Simulation summary

r2SCAN+U run on MgNi6O7 (space group #148) finished: theoretical band gap = 3.61 eV
PBEsol run on Sb2AlNAs2 (space group #119) finished: lowest optical phonon at the zone centre (negative if imaginary) = -121.4 cm⁻¹
r2SCAN+rVV10 run on CsNa2Sb (space group #59) finished: density = 3.28 g/cm³, energy above competing phases = 2 meV/atom, cohesive energy = 2.02 eV/atom
r2SCANh run on ordered MgSe0.2S0.8 (space group #166) finished: net magnetic moment = 0.00 μB/atom